Calculated properties

amorphous Al3NO3, F-on-O substitution by HSE06 (remark: this method failed its lab check in oxides; a learned potential made the glass; the carrier often lies away from the defect) → standard deviation over sites of the +1/-1 transition level above the valence band edge 0.20 eV
Ru2 Si2 Y1 (I4/mmm) by r²SCAN → rms thermal displacement of Y atoms parallel to c at 298 K 0.078 Å, r.m.s. amplitude of thermal vibration of Y transverse to the c-axis at T = 298 K 0.078 Å, rms thermal displacement of Ru atoms parallel to c at 298 K 0.067 Å, r.m.s. amplitude of thermal vibration of Ru transverse to the c-axis at T = 298 K 0.054 Å, rms thermal displacement of Si atoms parallel to c at 298 K 0.070 Å, r.m.s. amplitude of thermal vibration of Si transverse to the c-axis at T = 298 K 0.064 Å
F8 Fe2 Pb1 (I-42m) by r2SCAN+U → ΔEf -2.60 eV per atom
Co2 Ga3 Sc2 (C2/m) by r²SCAN → avg. Bader charge (Sc) 1.52 e, avg. Bader charge (Co) -1.01 e, avg. Bader charge (Ga) -0.34 e
Pb1 S3 Sn1 (Pnma) by r2SCAN+rVV10 → conduction-band effective mass 0.57 m_e
ScTeH (P-6m2) by mTASK → conduction-band effective mass 0.41 m_e
SrGaN (P4/nmm) by MACE-MPA-0 (machine-learned potential) → volume 19.3 Å^3/atom
potassium bromide (100) grown on silver aluminum telluride (101) by r2SCAN+rVV10 with HSE06 band edges → valence band offset (KBr relative to AgAlTe2) -2.45 eV, conduction band offset (KBr relative to AgAlTe2) 1.11 eV
amorphous gallium-germanium-selenium (26 at.% Ga, 12 at.% Ge and 62 at.% Se) by r2SCAN+rVV10 (remark: a learned potential made the glass; this method failed its lab check; its conductivities tend to be low) → Allen–Feldman thermal conductivity κAF at T = 600 K 0.195 W m-1 K-1
Al1 Ca2 Fe1 O5 (Pnma) by r2SCAN+U → largest sphere-integrated spin magnetic moment 3.71 Bohr magnetons, average spin splitting within 1 eV below the valence band maximum 0.015 eV, average spin splitting in the lowest 1 eV of unoccupied states 0.005 eV, ΔE (lowest non-altermagnetic order minus lowest altermagnetic order) 0.3 meV per magnetic atom
S6 Te2 W3 Zr1 (Imm2), [001] axis strained by +2%, remaining dimensions unchanged by rVV10 → average DOS within approximately ±0.4 eV of the Fermi level 0.441 states/eV per atom, total energy per atom referenced to zero strain 3.976 meV/atom, σ_uniaxial (tensile > 0) 2.930 GPa
As2 Bi1 Hf4 Sb1 (P-6m2) by r²SCAN → shear modulus of elasticity 62.1 GPa, Young's modulus of elasticity 158 GPa, Poisson coefficient 0.28, D_calc 11.3 g/cm^3, bulk modulus 117 GPa, Ranganathan–Ostoja-Starzewski anisotropy index 1.1
AlAs1−xSbx (x = 0.1875)–In0.6875Ga0.3125As0.8125Sb0.1875 heterointerface, (001) orientation, at the in-plane lattice constant of InP by HSE06 with spin–orbit coupling → conduction band offset (In0.6875Ga0.3125As0.8125Sb0.1875 relative to AlAs0.8125Sb0.1875) -0.687 eV, valence band offset (AlAs0.8125Sb0.1875 relative to In0.6875Ga0.3125As0.8125Sb0.1875) -0.504 eV, computed energy gap of AlAs0.8125Sb0.1875 1.49 eV, computed energy gap of In0.6875Ga0.3125As0.8125Sb0.1875 0.301 eV
As4 Cd2 Ge1 Si1 (I-4), In-on-Cd substitution, 2a (0, 0, 0), allowed μi giving the lowest defect ΔHf by r2SCAN+rVV10 with HSE06 band edges → defect formation energy E^f for a mid-gap Fermi level 0.27 eV
C10H4Ba2O9 (C2/c) by r2SCAN+rVV10 → volume 11.1 Å^3/atom
Cs1 Pr1 S2 (R-3m), temp. 300 K by r2SCAN+rVV10 → percentage ratio of third-order to harmonic forces under classical thermal sampling 22, percentage contribution of four-phonon processes to the scattering of heat-carrying phonons 11, percentage of κ_lat carried by phonon coherences 2
Bi4 Pb1 Te7 (P-3m1) by r2SCAN with spin–orbit coupling (remark: The undoped crystal's own electrons and holes change the coefficient by 10 μV/K or more up to 10¹⁹ per cm³ at 300 K, up to 10²⁰ at 600 K and up to 10²⁰ at 900 K, and the second set's often at heavier doping and lower temperature too. Those values hang on the gap, and on giving electrons and holes the same relaxation time. r2SCAN usually makes a gap too narrow. HSE06 gives these bands a gap of 0.07 eV) → Seebeck coefficient along c at zero doping and T = 600 K 259 μV K⁻¹
C1 Si7 Sn8 (P1), Ga-on-Si substitution (site 7 of 7), 1 out of 14 by r²SCAN → average DOS within approximately ±0.4 eV of the Fermi level 0.130 states/eV per atom
As2 O9 Zr2 (C2/m), temp. 600 K by r²SCAN → median phonon MFP for thermal transport 3.8 nm, median velocity of the phonons responsible for heat conduction 2.7 km s⁻¹, median lifetime of heat-carrying phonons 1.2 ps
Pnma TiSi(110) on F-43m TmNiSb(110) by r2SCAN+rVV10 with HSE06 band edges (remark: this method failed a lab check: a barrier's change between two metals on one substrate; 4f levels left out) → electron Schottky barrier 0.10 eV, hole Schottky barrier 0.28 eV
Mg2SiO4 (P-3m1), Nb substituting for Mg (site 2 of 2), 1 in 12 by HSE06 → computed maximum gap around the Fermi energy 4.131 eV, computed highest occupied to lowest unoccupied eigenvalue gap 2.101 eV, net spin magnetization integrated over the cell 3 Bohr magnetons, largest local spin magnetic moment μ_spin 1.712 Bohr magnetons [lab value: undoped Mg2SiO4 (forsterite, Pnma): band gap 8.4 eV (single crystal)]
Ga2 In1 Sb3 (I-4m2) by HSE06 → conduction-band effective mass 0.02 m_e
As1 Au1 Te1 (Ima2) by HSE06 → computed Eg (with SOC) 0.00 eV
Cu1 Ga2 Mn1 Pt2 Ti2 (P-4m2) by r2SCAN with spin–orbit coupling → MAE per unit volume 1.23 MJ/m³, magnetic anisotropy energy (MAE) 0.89 meV per magnetic atom